First-principles data

## platinum telluride (Pt2Te3) in R-3m
r²SCAN+D4 results
density: 10.64 g/cm³
energy relative to competing phases: -2 meV/atom
N(E_F): 0.26 per eV per atom

## Fe–Zr–B amorphous alloy (63 at.% Fe, 15 at.% Zr and 22 at.% B)
DFT (r2SCAN) results
remark: a learned potential made the glass
density: 7.10 g/cm³

## BaGeTeO6 in P312
DFT (r2SCAN) results
density: 5.45 g/cm³
energy relative to competing phases: -58 meV/atom
energy of cohesion: 4.75 eV/atom

## a-AlHfOx (Al:Hf = 63:37)
r²SCAN+rVV10 results
remark: a learned potential made the glass
density: 6.010 g/cm³
tensile modulus: 161.721 GPa
average number of nearest neighbors per cation: 5.294
average bond length: 1.944 Å
energy of formation ΔE_f: -3.424 eV/atom

## TaNiGa intermetallic in P-62m
DFT (r2SCAN) results
density: 12.18 g/cm³
avg. NN distance r_NN: 2.465 Å
a-axis lattice constant: 6.292 Å
c: 3.692 Å
average Ta-site bond length (11 nearest neighbors): 2.771 Å

## Co4GeAs3 in Pm
DFT (r2SCAN) results
density: 8.51 g/cm³
energy relative to competing phases: 3 meV/atom
energy of cohesion: 4.11 eV/atom
N(E_F): 0.36 per eV per atom

## B2 YMg, no spin
DFT (r2SCAN) results
density: 3.39 g/cm³
energy of cohesion: 3.03 eV/atom
N(E_F): 1.198 per eV per atom

## Mn6GePo4 in I4/mmm
r²SCAN+rVV10 results
density: 6.99 g/cm³
energy relative to competing phases: 25 meV/atom
energy of cohesion: 3.42 eV/atom

## Cs4Na2PAs in P-6m2
DFT (r2SCAN) results
density: 3.556 g/cm³
avg. NN distance r_NN: 3.385 Å
a-axis lattice constant: 5.360 Å
c: 12.83 Å
average Cs-site bond length (11 nearest neighbors): 3.844 Å

## manganese molybdenum oxide (Mn2MoO6) in P-1
r²SCAN+U results
density: 4.98 g/cm³
energy relative to competing phases: 15 meV/atom

## potassium hafnium niobium nitride (KHf4Nb2N9) in C2/m
DFT (r2SCAN) results
density: 7.05 g/cm³
energy of cohesion: 6.63 eV/atom

## Y2Bi12SnRuO24 in R-3
DFT (r2SCAN) results
density: 8.11 g/cm³
energy relative to competing phases: 71 meV/atom
energy of cohesion: 4.41 eV/atom

## Tb3As2S in Immm
r²SCAN+rVV10 results
density: 7.79 g/cm³
energy relative to competing phases: -5 meV/atom
N(E_F): 0.24 per eV per atom

## Ca6PdSb2Au3 in Immm
DFT (r2SCAN) results
density: 6.461 g/cm³
avg. NN distance r_NN: 3.080 Å
a-axis lattice constant: 5.114 Å
lattice parameter b: 7.413 Å
c: 16.02 Å
mean nearest-neighbour (NN) distance of palladium for a coordination number of 8: 3.147 Å

## gallium vanadium oxide (Ga4V2O11) in P21/c
DFT (r2SCAN) results
density: 4.24 g/cm³
energy relative to competing phases: 91 meV/atom
energy of cohesion: 5.22 eV/atom

## Cu3Ge in P63/mmc
DFT (r2SCAN) results
density: 8.83 g/cm³
energy relative to competing phases: 19 meV/atom
energy of cohesion: 3.87 eV/atom
N(E_F): 0.25 per eV per atom

## gallium aluminum oxide (Ga9Al3O17) in R3m
DFT (r2SCAN) results
density: 4.85 g/cm³
energy relative to competing phases: 67 meV/atom
energy of cohesion: 5.21 eV/atom

## TlGeTe3 in P21/m
DFT-PBEsol results
density: 7.487 g/cm³
avg. NN distance r_NN: 2.882 Å
a-axis lattice constant: 5.541 Å
lattice parameter b: 4.244 Å
c: 12.55 Å
β (conventional cell): 97.39 degrees

## ZnYInGeN4 in C2
DFT (r2SCAN) results
density: 5.884 g/cm³
avg. NN distance r_NN: 1.990 Å
mean nearest-neighbour (NN) distance of yttrium for a coordination number of 4: 2.227 Å
mean nearest-neighbour (NN) distance of indium for a coordination number of 4: 2.151 Å

## amorphous Co80P20
DFT (r2SCAN) results
remark: a learned potential made the glass
density: 8.122 g/cm³
mean coordination: 12.015
average bond length: 2.483 Å
energy of formation ΔE_f: -0.097 eV/atom

## ordered V5Ge1.5Si1.5 in Fmm2
DFT (r2SCAN) results
density: 6.31 g/cm³
energy relative to competing phases: 37 meV/atom
energy of cohesion: 5.02 eV/atom
N(E_F): 0.39 per eV per atom

## BeSi5C4N2 in P-4m2
DFT (r2SCAN) results
density: 3.24 g/cm³
energy relative to competing phases: 37 meV/atom
energy of cohesion: 6.22 eV/atom

## hafnium titanium tantalum silicide (Hf15Ti47TaSi) in Pm
DFT (r2SCAN) results
density: 7.24 g/cm³
energy relative to competing phases: 64 meV/atom
energy of cohesion: 5.11 eV/atom
N(E_F): 0.94 per eV per atom

## Na2Ca2Si5O13 in P-1
DFT (r2SCAN) results
density: 2.84 g/cm³
energy relative to competing phases: 13 meV/atom
energy of cohesion: 6.03 eV/atom